Simulation summary

TlCl (Pm-3m) by r2SCAN+rVV10, with polar phonons by Feynman's polaron -> mass of the electrons' large polaron 0.358 mₑ, mass of the holes' large polaron 0.741 mₑ
LiI (P63mc) by r2SCAN+rVV10, with polar phonons by Feynman's polaron -> mass of the electrons' large polaron 0.435 mₑ, mass of the holes' large polaron 2.887 mₑ
orthorhombic Li2CdTeI2 (Imm2, #44) by r2SCAN+rVV10, with polar phonons by Feynman's polaron -> mass of the electrons' large polaron 0.367 mₑ, mass of the holes' large polaron 1.440 mₑ
monoclinic BiI2Br (C2/m, #12) by r2SCAN+rVV10, with polar phonons by Feynman's polaron -> mass of the electrons' large polaron 0.778 mₑ
chalcopyrite AgAlSe2 (I-42d) by r2SCAN, with polar phonons by Feynman's polaron -> mass of the electrons' large polaron 0.176 mₑ
orthorhombic Sc2Se2S (Immm, #71) by r2SCAN+rVV10, with polar phonons by Feynman's polaron -> mass of the electrons' large polaron 0.516 mₑ, mass of the holes' large polaron 0.384 mₑ
rhombohedral TeO3 (R-3c, #167) by r2SCAN, with polar phonons by Feynman's polaron -> mass of the electrons' large polaron 0.705 mₑ